DFT results

1. 1T-titanium ditelluride: r2SCAN formation enthalpy -0.83 eV/atom [measured: formation enthalpy = -0.736 eV/atom]